Simulation summary

Na4 Ni1 O3 (Cc) / PBE+U (remark: other calculations of this phase find no net moment) / magnetic moment: 2.0 μB/formula unit